Calculated properties

crystal	symmetry	system	theory	remark	result
MgIr2B2	#70	-	DFT-r2SCAN	-	Ir 5d partial density of states at the Fermi level per eV per Ir atom 0.088; B 2p partial density of states at the Fermi level per eV per B atom 0.076
V4AlC2As	#187	-	DFT-r2SCAN	-	shear elastic modulus 135 GPa; modulus of elasticity in tension 329 GPa; transverse contraction ratio 0.22; ρ 5.78 g cm⁻³; bulk modulus of elasticity 194 GPa; universal anisotropy index (5G_V/GR + KV/KR − 6) 0.21
Cs2BaNb2O7	C2/m	-	DFT-HSE06	-	calculated bandgap energy 3.42 eV
Hg4SSe2Te	#99	-	WC	-	electronic density of states near the Fermi level (within about 0.2 eV) 0.508 states/eV per atom
amorphous La2O3	-	Mn on La's site, mean over sites	DFT-HSE06	this method missed its lab check; a learned potential made the glass; only 3 of 6 sites gave a value	vertical CTL (+1 → +2) vs. VBM -0.07 eV; vertical transition level (+1 → +2), depth below the conduction band minimum 4.92 eV; vertical CTL (0 → +1) vs. VBM 0.25 eV; vertical transition level (0 → +1), depth below the conduction band minimum 4.46 eV
SrMgPdZn2	#44	-	DFT-r2SCAN	-	shear elastic modulus 20.2 GPa; modulus of elasticity in tension 54.0 GPa; transverse contraction ratio 0.33; ρ 5.44 g cm⁻³; bulk modulus of elasticity 53.6 GPa; universal anisotropy index (5G_V/GR + KV/KR − 6) 0.43
TaMn3Pt12	#123	-	DFT-r2SCAN	-	calculated bandgap energy 0.00 eV
C4H4N8	#14	4 GPa	HSE06+D3(BJ)	-	calculated direct band gap 3.200 eV